Formula & Symmetry & System & Functional & Remark & Heat of formation [eV per atom] & lab value \\
\hline
C12H18Cu4I4N4 & P-1 & - & r2SCAN+rVV10 & - & -0.13 & - \\
Au$_{9}$CuMn$_{2}$ & P4/mmm & - & r2SCAN & - & -0.14 & - \\
MnSrF$_{6}$ & R$\bar{3}$m & - & r2SCAN & - & -3.34 & - \\
MgZr3As4 & Cmmm & - & r2SCAN & - & -1.14 & - \\
Sc$_{8}$BiS$_{4}$ & I4/m & - & r2SCAN & - & -1.34 & - \\
Mn(SO4)(OH)·2H2O & P21/c & - & r2SCAN+U+rVV10 & - & -1.40 & - \\
Bi$_{2}$Ni$_{2}$CeLa & P$\bar{4}$m2 & - & PET-OMat-S (machine-learned potential) & - & -0.64 & - \\
Cu$_{2}$Pd$_{3}$Ca & P6/mmm & - & r2SCAN & - & -0.37 & - \\
RaCa4Te5 & C2/m & - & r2SCAN+rVV10 & - & -1.90 & - \\
In$_{2}$Te$_{5}$ & Cmc2$_{1}$ & - & r2SCAN & doubtful: it includes the strain energy of another functional's geometry & -0.32 & In2Te5 (phase not stated): formation enthalpy -175.3 kJ/mol (298.15 K) \\
NiMg$_{3}$SbTe$_{2}$ & R3m & - & r2SCAN+rVV10 & - & -0.70 & - \\
HfScP$_{2}$ & R$\bar{3}$m & - & r2SCAN & - & -1.58 & - \\
PdSe & R3m & - & r2SCAN & - & -0.32 & - \\
Ru$_{3}$MnTi$_{4}$ & P4/mmm & without spin polarization & r2SCAN & - & -0.66 & - \\
Heusler Rh2CuSn & Fm-3m & - & PET-MAD (a learned potential that was trained on r2SCAN), at its own relaxed structure and not DFT's & - & -0.38 & - \\
RhMg$_{2}$Ba & Cmcm & - & r2SCAN & - & -0.30 & - \\
Pd$_{5}$Ni$_{5}$Fe$_{2}$ & Pmmm & (1,1) superlattice & r2SCAN & - & -0.07 & - \\
InAgSi$_{2}$O$_{6}$ & C2/c & - & HSE06 & - & -2.16 & - \\
InBa$_{5}$Ge$_{2}$ & I4/mcm & - & r2SCAN & - & -0.59 & - \\
NbGaSr$_{2}$O$_{6}$ & I4/m & - & r2SCAN & - & -2.98 & - \\
Nb$_{6}$Mn$_{3}$O$_{11}$ & P$\bar{3}$m1 & - & r2SCAN+U & - & -2.46 & - \\
Fe$_{2}$P & P$\bar{6}$2m & - & rVV10 & - & -0.35 & formation enthalpy -0.564 eV/atom (298 K) \\
C$_{9}$H$_{23}$N$_{3}$Si & P$\bar{1}$ & - & r2SCAN+rVV10 & - & -0.14 & - \\
Au$_{2}$Pd$_{2}$Ni & C2/m & - & r2SCAN & - & -0.01 & - \\
CuPdMg$_{2}$Ge$_{2}$ & Ibam & - & r2SCAN & - & -0.32 & - \\
Al$_{3}$NiPt$_{2}$Zr$_{2}$Hf & Imm2 & - & PBEsol & - & -0.93 & - \\
AcZn$_{3}$K$_{2}$F$_{12}$ & R$\bar{3}$m & - & r2SCAN & - & -2.98 & - \\
L12 SnPd$_{3}$ & Pm$\bar{3}$m & - & HSEsol & - & -0.68 & - \\
ZnCu2Ag & P4/mmm & - & OFR2 & - & 0.01 & - \\
Sc2(TeO3)3 & P63/m & - & r2SCAN & - & -2.08 & - \\
V3Cr2B6 & Cmmm & - & r2SCAN & - & -0.70 & - \\
MoSnTe$_{4}$ & Cm & - & HSE06 & doubtful: it includes the strain energy of another functional's geometry & -0.03 & - \\